Calculated properties

At the r2SCAN+rVV10 level, orthorhombic Ti2Ni3Bi3 (No. 63) shows a maximum local moment m_max of 1.20 Bohr magnetons, a J_s of 0.04 T, an absolute spin polarisation at the Fermi level of 8 % and an E(lowest non-FM order) − E(FM) of 4 meV per magnetic atom.
At the r2SCAN meta-GGA level, trigonal LaMgPt2Ga2 (No. 164) shows a ρλ along the worst axis of 25.1 ×10⁻¹⁶ Ω m².